Compound, Space group, Method, Result
Ba₂LuTaO₆, Fm3̄m, GGA-PBEsol, unit cell volume (40 atoms) 582.6 Å³
SrCaNCl, P3̄m1, r²SCAN, volume of the conventional unit cell (Z = 2) 167.6 Å³; volume per atom 20.95 Å³
CaPb₂SnTe₄, P2/m, HSE, unit cell volume (8 atoms) 269.0 Å³; volume per atom 33.62 Å³
AlBSb₂, Pmn2₁, revTPSS, volume of the unit cell (8 atoms) 185.4 Å³
Cd₂TeSe, Cm, DFT-LDA, volume of the unit cell 475.0 Å³; number of atoms in the cell 16
IrRhCoCu, P3m1, GGA-PBEsol, volume of the unit cell 50.62 Å³; number of formula units Z 1; volume per atom 12.66 Å³
SrPbMo2O8, I-4, DFT-LDA, volume of the unit cell 333.5 Å³; number of formula units Z 2; volume per atom 13.90 Å³
InGa₂AlSb₄, R3m, r²SCAN, cell volume (hexagonal axes) 733.0 Å³; number of atoms in the cell 24
Ni₆GaTe₂, I4̄m2, r²SCAN, unit cell volume (Z = 2) 272.2 Å³; volume per atom 15.12 Å³
HfGaAl₂, Fmmm, SevenNet-0 (machine-learned potential), unit-cell volume (Z = 4) 279.2 Å³; volume per atom 17.45 Å³
Ba2RuCdO6, Fm-3m, HSE, unit cell volume (40 atoms) 569.0 Å³
Sc₂AsSe, C2/m, PET-MAD-S 1.6 (machine-learned potential), volume of the conventional unit cell 164.2 Å³; number of atoms in the cell 8